Compound  Symmetry  System  Method  Remark  Result
MgZn2O3  P3m1  +4.5% biaxial strain in the (0001) plane, other dimensions held  DFT-PBEsol  -  E$_{strained}$ − E$_{unstrained}$ 40.98 meV/atom; mean biaxial stress (tension positive) 12.11 GPa
Sr3Ti2ZrO9  P-3m1  -1.2% biaxial strain in the (0001) plane  rigid-ion Morse (force field)  -  E$_{strained}$ − E$_{unstrained}$ 4.004 meV/atom; mean biaxial stress (tension positive) -4.250 GPa
α-Mg2V2O7  P21/c  -2% uniaxial strain along [010]  r2SCAN+D3(BJ)-ATM  -  E$_{strained}$ − E$_{unstrained}$ 2.118 meV/atom; tension-positive uniaxial stress -2.905 GPa
AlNbO4  Pnc2  +2.4% uniaxial strain along [100]  TM  -  E$_{strained}$ − E$_{unstrained}$ 5.372 meV/atom; tension-positive uniaxial stress 7.394 GPa
Al3 Ce1 In5 Pd2  Cm, no. 8  +1.5% biaxial strain in the (100) plane  PET-OMat-S (machine-learned potential)  -  E$_{strained}$ − E$_{unstrained}$ 2.816 meV/atom; mean biaxial stress (tension positive) 1.431 GPa
Ge4 S1 Se3  Pm, no. 6  +2% uniaxial strain along [010]  DFT (LDA)  doubtful: it relaxed to a cell whose proportions differ from the given one's by over 8%  E$_{strained}$ − E$_{unstrained}$ 1.660 meV/atom; tension-positive uniaxial stress 1.234 GPa
Cl4 Se1 Te3 Zr2  Cm, no. 8  +4.5% shear strain between [100] and [010]  DFT-r2SCAN  -  E$_{strained}$ − E$_{unstrained}$ 4.666 meV/atom; stress in shear 1.106 GPa
Cd1 Hg1 Mg1 Te4 Zn1  Cm, no. 8  -3% biaxial strain in the (010) plane, other dimensions held  SevenNet-l3i5 (machine-learned potential)  -  E$_{strained}$ − E$_{unstrained}$ 15.99 meV/atom; mean biaxial stress (tension positive) -2.605 GPa
C$_4$H$_5$BrClN$_3$  P$\bar{1}$, no. 2  +1.5% biaxial strain in the (001) plane  rVV10  -  E$_{strained}$ − E$_{unstrained}$ 0.462 meV/atom; mean biaxial stress (tension positive) 0.383 GPa
antifluorite Mg$_2$Ge  Fm$\bar{3}$m, no. 225  +2% biaxial strain in the (111) plane  DFT-r2SCAN  -  E$_{strained}$ − E$_{unstrained}$ 6.659 meV/atom; mean biaxial stress (tension positive) 2.488 GPa
As1 F4 K1  C2, no. 5  +0.75% biaxial strain in the (001) plane  DFT-PBEsol  -  E$_{strained}$ − E$_{unstrained}$ 0.166 meV/atom; mean biaxial stress (tension positive) 0.201 GPa
Al2 Ga1 In5 N2 P6  Cm, no. 8  +2% uniaxial strain along [001]  DFT-r2SCAN  -  E$_{strained}$ − E$_{unstrained}$ 2.936 meV/atom; tension-positive uniaxial stress 2.305 GPa
Ac1 Hg1 I1 O6  P312, no. 149  +2% biaxial strain in the (10-10) plane  r2SCAN+rVV10  -  E$_{strained}$ − E$_{unstrained}$ 4.307 meV/atom; mean biaxial stress (tension positive) 2.206 GPa
thortveitite-type Sc$_2$Si$_2$O$_7$  -  +2.4% biaxial strain in the (001) plane  MS1  -  E$_{strained}$ − E$_{unstrained}$ 9.534 meV/atom; mean biaxial stress (tension positive) 5.626 GPa
Al2 Ga1 P3  I$\bar{4}$m2, no. 119  +1.2% uniaxial strain along [001]  GFN1-xTB (tight binding)  -  E$_{strained}$ − E$_{unstrained}$ 0.661 meV/atom; tension-positive uniaxial stress 0.818 GPa
hexagonal Ga$_2$S$_3$  P6$_1$, no. 169  +1% biaxial strain in the (0001) plane  DFT-PBEsol  -  E$_{strained}$ − E$_{unstrained}$ 0.872 meV/atom; mean biaxial stress (tension positive) 0.637 GPa